Calculated properties

C$_9$H$_{12}$N$_2$O$_3$ (space group P$\bar{1}$); r2SCAN+rVV10; electron DOS mass m$_{de}$ 8.5 m_0; conduction band effective density of states N$_c$ at 300 K 6.2e+20 per cm³; energy separation to the next conduction band 0.01 eV; effective mass of holes 6.4 m_0; valence band DOS mass 11 m_0; effective density of states at the valence band edge at 300 K 8.9e+20 per cm³
Cs$_4$Re$_6$(CN)$_4$S$_9$ (space group P$\bar{1}$); r2SCAN+rVV10 shifted to the HSE06 gap; refractive index n (λ → ∞) 2.40; electronic part of the relative permittivity (ε$_{el}$) 5.74; real part of the complex refractive index at 589 nm 2.68; birefringence Δn at long wavelengths 0.158; Δn(589 nm) 0.490; direct optical absorption onset E$_{onset}$ at 1 μm⁻¹ 2.32 eV
ordered In$_{0.5}$Ga$_{0.5}$S$_{0.5}$Se$_{0.5}$ (space group Cm); MACE-MPA-0+D3(BJ) (machine-learned potential); lowest Γ-point phonon frequency excluding acoustic modes (imaginary reported as negative) 74.49 cm^-1
LaRuH5 (space group P21/m); r2SCAN; 5d-projected local density of states at the Fermi level per eV per lanthanum atom 0.43; 4f-projected local density of states at the Fermi level per eV per lanthanum atom 0.063; 4d-projected local density of states at the Fermi level per eV per ruthenium atom 0.57; 1s-projected local density of states at the Fermi level per eV per hydrogen atom 0.021
La2YFeSn (space group P4/mmm); r2SCAN (remark: metallic, and in good metals electrons carry most of the heat); Pugh ratio (K/G) 1.53; longitudinal wave speed c$_L$ 4.05 km s⁻¹; sound velocity v$_T$ (shear mode) 2.39 km s⁻¹; mean sound speed 2.65 km s⁻¹; T$_D$ 261 K; κ$_L$,min 0.54 W/m-K
Co2Br3Cl (space group Pmm2); HSE06; theoretical E$_g$ (direct) 3.82 eV
Sr$_2$CuAu$_4$Ga$_3$ (space group P$\bar{4}$m2); r2SCAN; ρ × λ (worst axis) 21.5 ×10⁻¹⁶ Ω m²
Nb4Ru (space group I4/m); HSE06; theoretical bandgap 0.00 eV
wurtzite aluminum nitride (space group P6$_3$mc), complex formed by Sc on the Al site and Mg on the Al site ($\mathrm{Sc_{Al}}$–$\mathrm{Mg_{Al}}$); HSE06; binding energy E$_b$ (E$_F$ at the VBM, positive if bound) 0.03 eV; binding energy E$_b$ (E$_F$ at midgap, positive if bound) 0.01 eV; binding energy E$_b$ (E$_F$ at the CBM, positive if bound) 0.01 eV; binding energy E$_b$ (neutral defects, positive if bound) 0.03 eV
Cs$_3$LiTi$_7$O$_{16}$ (space group P1), Ti on the Li site ($\mathrm{Ti_{Li}}$); r2SCAN with HSE06 band edges (remark: further charges may be stable); number of unpaired electrons (q = +3) 0.00; number of unpaired electrons (q = +2) 1
P-4m2 AlInP2(112) [zincblende (110)] on Ia-3 La2O3(110); r2SCAN+rVV10 with HSE06 band edges; barrier height for holes going from the film to the substrate 2.20 eV; barrier height for electrons going from the substrate to the film -0.53 eV
PbLaO$_2$(NO$_3$) (space group Cm); r2SCAN+rVV10; NN N–O separation 1.24 Å; NN La–O separation 2.28 Å; NN Pb–O separation 2.34 Å
C$_{10}$H$_{26}$Cl$_2$N$_6$NiO$_8$ (space group P$\bar{1}$); r2SCAN+rVV10; average Bader volume of N 13.6 Å3; average Bader volume of H 3.8 Å3; average Bader volume of Ni 8.8 Å3; average Bader volume of C 7.8 Å3; average Bader volume of O 17.0 Å3; average Bader volume of Cl 34.5 Å3
Fe$_4$Pd$_{15}$Te (space group P4/mmm); r2SCAN; ρ × λ (worst axis) 31.5 ×10⁻¹⁶ Ω m²; degree of transport spin polarisation 52 %
ordered Cs$_{0.5}$Rb$_{0.5}$Te (space group Pmc2$_1$); HSE06; theoretical direct band gap 1.829 eV
GaTiV$_2$O$_6$ (space group R3); r2SCAN+U; 3d-projected electron count per V site in the occupied bands 3.2; normalized first moment of the occupied V 3d projected density of states about the VBM -2.15 eV; 2p-projected electron count per O site in the occupied bands 5.0; normalized first moment of the occupied O 2p projected density of states about the VBM -5.14 eV
TmAgPo$_2$ (space group P$\bar{3}$m1); HSE06 (remark: 4f levels left out); theoretical E$_g$ (direct) 1.48 eV
Ca$_3$Si$_2$P$_4$ (space group P2$_1$/c); r2SCAN shifted to the HSE06 gap; refractive index n (λ → ∞) 2.91; electronic part of the relative permittivity (ε$_{el}$) 8.49; real part of the complex refractive index at 589 nm 3.40; birefringence Δn at long wavelengths 0.140; Δn(589 nm) 0.261; direct optical absorption onset E$_{onset}$ at 1 μm⁻¹ 2.17 eV
ordered BaZr$_{0.25}$Ti$_{0.75}$O$_3$ (space group I4mm); r2SCAN; P$_s$ 24.5 μC cm⁻²; upper limit of the energy barrier to polarisation reversal 5.9 meV per atom; polar well depth ΔE per atom (upper bound) 5.9 meV per atom; upper limit of the intrinsic coercive field 4.4 MV/cm; energy of the nonpolar reference structure relative to the polar phase 5.9 meV per atom
Bi2Si3O9 (space group P63/m), +1.2% uniaxial strain along [1-100]; PET-OMAD-S (machine-learned potential); strain energy 0.693 meV per atom; σ$_{uniaxial}$ (tensile > 0) 1.336 GPa
Co$_7$Ni (space group Fm$\bar{3}$m); r2SCAN; logarithmic volume derivative of the magnetic moment 0.38; bulk modulus under hydrostatic loading 215 GPa
ScZrPd$_3$ (space group C2/m); r2SCAN; 3d-projected local density of states at the Fermi level per eV per scandium atom 0.43; 4d-projected local density of states at the Fermi level per eV per zirconium atom 0.98; 4d-projected local density of states at the Fermi level per eV per palladium atom 0.14
SrSnSe$_2$ (space group Cm); r2SCAN+rVV10; polar well depth ΔE per atom (upper bound) 10.8 meV per atom; energy of the nonpolar reference structure relative to the polar phase 10.8 meV per atom
Cu2O (space group Pn-3m), vacancy of O next to interstitial H; HSE06 (remark: the atom fills the vacancy); defect magnetic moment μ in the q = +1 state 0 μB
IrZn$_2$Ge (space group P6$_3$/mmc); r2SCAN+rVV10 (remark: doubtful: it includes the strain energy of another functional's geometry); formation energy -0.28 eV/atom
Ba3Ag2Zn2P4 (space group P-3m1); r2SCAN+rVV10 (remark: may be too low, without LO-TO splitting); phonon cutoff frequency 310 cm^-1
Ce$_2$PuHf$_3$N$_6$ (space group C2/m); r2SCAN; ρ × λ (worst axis) 46.1 ×10⁻¹⁶ Ω m²
LiIrBi$_2$O$_6$ (space group R3), -1.2% biaxial strain parallel to (11$\bar{2}$0); PBEsol; electronic density of states near the Fermi level (within about 0.2 eV) 0.469 states/eV per atom; strain energy 1.341 meV per atom; mean in-plane normal stress in the tension-positive convention -1.379 GPa
HgPbF6 (space group R-3); PET-MAD-S 1.6 (machine-learned potential); lowest Γ-point phonon frequency excluding acoustic modes (imaginary reported as negative) 65.32 cm^-1
Au$_2$AgSn (space group Fm$\bar{3}$m); r2SCAN; 5d-projected local density of states at the Fermi level per eV per gold atom 0.050; 4d-projected local density of states at the Fermi level per eV per silver atom 0.033; 5s-projected local density of states at the Fermi level per eV per tin atom 0.090; 5p-projected local density of states at the Fermi level per eV per tin atom 0.30
Sb$_2$S$_3$ (antimony sulfide) (space group P2$_1$/c), electrons as charge carriers; HSE06 with spin–orbit coupling; (PF/τ)_max (600 K, abs(S) ≥ 100 μV/K) 14 ×10¹⁰ W/(m K² s)
Dy$_3$NiAlS$_7$ (space group P6$_3$); r2SCAN; phonon free energy at 50 K 39 meV per atom; phonon free energy at 100 K 35 meV per atom; phonon free energy at 200 K 19 meV per atom; phonon free energy at 298 K -7 meV per atom; phonon free energy at 600 K -129 meV per atom; phonon free energy at 1000 K -349 meV per atom